Simulation summary

With r²SCAN, we obtain for orthorhombic scandium aluminum germanide (Sc4Al3Ge) (space group #25) an energy above the hull (EAH) of 107 meV atom⁻¹, an atomization energy per atom of 4.38 eV/atom, a total density of states (TDOS) at EF of 0.76 per eV per atom, a γ_bare of 14.32 mJ/(mol K²) and a calculated density of 3.36 g/cm3.
Calculations on monoclinic zirconium vanadium telluride (ZrVTe4) (space group #12) with r²SCAN+rVV10 yield an energy above the hull (EAH) of 80 meV atom⁻¹, an atomization energy per atom of 4.21 eV/atom, a total density of states (TDOS) at EF of 0.41 per eV per atom, a γ_bare of 5.76 mJ/(mol K²), a calculated density of 6.35 g/cm3 and a spin-orbit-corrected formation energy per atom of -0.723 eV/atom.
Calculations on orthorhombic strontium aluminum hydride (SrAlH5) (space group #57) with r²SCAN yield a lattice vibrational entropy at 50 K of 7.7 J/(mol K), a lattice vibrational entropy at 100 K of 24.5 J/(mol K), a lattice vibrational entropy at 200 K of 54.6 J/(mol K), a lattice vibrational entropy at 298 K of 80.5 J/(mol K), a lattice vibrational entropy at 600 K of 151.2 J/(mol K) and a lattice vibrational entropy at 1000 K of 223.3 J/(mol K).
Calculations on tetragonal calcium iron silicide (CaFe2Si2) (space group #139) (ε_[100] = -1%, uniaxial) with PBEsol+DMFT yield an electronic heat capacity coefficient of 44.955 mJ/(mol K²).
With r²SCAN, we obtain for orthorhombic AuGeSi (space group #38) an energy above the hull (EAH) of 84 meV atom⁻¹, an atomization energy per atom of 3.91 eV/atom, a total density of states (TDOS) at EF of 0.16 per eV per atom, a γ_bare of 1.14 mJ/(mol K²), a calculated density of 7.68 g/cm3 and a spin-orbit-corrected formation energy per atom of 0.065 eV/atom.
Calculations on VSnSb (space group Fddd) with r²SCAN yield an energy above the hull (EAH) of 138 meV atom⁻¹, an atomization energy per atom of 3.54 eV/atom, a total density of states (TDOS) at EF of 0.43 per eV per atom, a γ_bare of 3.06 mJ/(mol K²), a calculated density of 7.92 g/cm3 and a spin-orbit-corrected formation energy per atom of -0.042 eV/atom.
With r²SCAN, we obtain for hexagonal Mo4Co3 intermetallic (space group #191) an energy above the hull (EAH) of 121 meV atom⁻¹, an atomization energy per atom of 5.12 eV/atom, a total density of states (TDOS) at EF of 0.72 per eV per atom, a γ_bare of 11.83 mJ/(mol K²) and a calculated density of 9.89 g/cm3.
With r²SCAN, we obtain for triclinic WMo intermetallic (space group #2) an energy above the hull (EAH) of 9 meV atom⁻¹, an atomization energy per atom of 6.80 eV/atom, a total density of states (TDOS) at EF of 0.44 per eV per atom, a γ_bare of 2.08 mJ/(mol K²), a calculated density of 14.72 g/cm3 and a spin-orbit-corrected formation energy per atom of 0.009 eV/atom.
With r²SCAN, we obtain for orthorhombic Pd5Cu6Zn intermetallic (space group #71) an energy above the hull (EAH) of 52 meV atom⁻¹, an atomization energy per atom of 3.95 eV/atom, a total density of states (TDOS) at EF of 0.31 per eV per atom, a γ_bare of 8.6 mJ/(mol K²) and a calculated density of 10.32 g/cm3.
With PBEsol+DMFT, we obtain for orthorhombic Pt5Ru intermetallic (space group #65) an electronic heat capacity coefficient of 27.438 mJ/(mol K²).
Calculations on orthorhombic SiSe (space group #36) with r²SCAN+rVV10, harmonic yield an upper edge divided by lower edge of the lowest-frequency gap in the r2SCAN phonon spectrum (set to 1 without a gap) of 1.05, a vibrational zero-point energy at the r²SCAN level of 45.6 meV atom⁻¹ and a vib. entropy (298 K, r2SCAN) of 60.2 J/(mol K).
With r²SCAN, we obtain for crystalline AgAl a volumetric change from elements to compound of -0.383 %, an enthalpy of formation of -4.62 kJ/mol and an energy relative to the lowest-energy decomposition products of -4.6 kJ/mol.
With r²SCAN+rVV10, harmonic, we obtain for LiBiS2 (space group P-3m1) an upper edge divided by lower edge of the lowest-frequency gap in the r2SCAN phonon spectrum (set to 1 without a gap) of 1, a vibrational zero-point energy at the r²SCAN level of 29.7 meV atom⁻¹ and a vib. entropy (298 K, r2SCAN) of 143.6 J/(mol K).
Calculations on tetragonal BaCoIn6 intermetallic (space group #123) with r²SCAN yield an energy above the hull (EAH) of 63 meV atom⁻¹, an atomization energy per atom of 2.91 eV/atom, a total density of states (TDOS) at EF of 0.27 per eV per atom, a γ_bare of 5.12 mJ/(mol K²) and a calculated density of 6.99 g/cm3.
Calculations on FeSi (space group Pm-3m) with PBEsol+DMFT yield an electronic heat capacity coefficient of 1.898 mJ/(mol K²). In the lab, FeSi (cubic, P213) shows a Sommerfeld coefficient of 5.1 mJ/(mol K²) (linear term below 0.1 K, from defect-induced carriers).
Calculations on tetragonal lithium lutetium fluoride (LiLuF4) (space group #88) with r²SCAN, quasi-harmonic to first order, at constant pressure, with the electrons' part, if any yield a Cp(300 K) from r2SCAN of 127.2 J/(mol K).
With r²SCAN, we obtain for tetragonal PdCu4 intermetallic (space group #87) an energy above the hull (EAH) of 13 meV atom⁻¹, an atomization energy per atom of 4.00 eV/atom, a total density of states (TDOS) at EF of 0.30 per eV per atom, a γ_bare of 3.60 mJ/(mol K²) and a calculated density of 9.82 g/cm3.
Calculations on MnCu7 (space group Fm-3m) with r²SCAN yield a specific heat capacity at 300 K of 0.392 kJ/(kg K) and a Cel of 1.6 J/(mol K).
With PBEsol+DMFT, we obtain for a (001)-oriented surface of tetragonal NbZnGa intermetallic (space group #129) (d_slab = 13.6 Å) an electronic heat capacity coefficient of 3.297 mJ/(mol K²).
With PBEsol+DMFT, we obtain for the (110) surface of VNi8 (space group I4/mmm) (10.4 Å film) an electronic heat capacity coefficient of 72.756 mJ/(mol K²).
With r²SCAN, we obtain for tetragonal Hf5Ru4Al intermetallic (space group #123) an energy above the hull (EAH) of 63 meV atom⁻¹, an atomization energy per atom of 6.78 eV/atom, a total density of states (TDOS) at EF of 0.48 per eV per atom, a γ_bare of 11.4 mJ/(mol K²), a calculated density of 12.79 g/cm3 and a spin-orbit-corrected formation energy per atom of -0.732 eV/atom.
Calculations on rhombohedral zinc scandium oxide (Zn2Sc2O5) (space group #160) with r²SCAN, quasi-harmonic to first order, at constant pressure, with the electrons' part, if any yield a Cp(300 K) from r2SCAN of 178.2 J/(mol K).
Calculations on PdNi8 (space group I4/mmm) with PBEsol+DMFT yield an electronic heat capacity coefficient of 218.97 mJ/(mol K²).
Calculations on orthorhombic magnesium zinc vanadium oxide (MgZnV4O10) (space group #38) with r²SCAN+U yield a lattice vibrational entropy at 50 K of 18 J/(mol K), a lattice vibrational entropy at 100 K of 69 J/(mol K), a lattice vibrational entropy at 200 K of 186 J/(mol K), a lattice vibrational entropy at 298 K of 290 J/(mol K), a lattice vibrational entropy at 600 K of 520 J/(mol K) and a lattice vibrational entropy at 1000 K of 712 J/(mol K).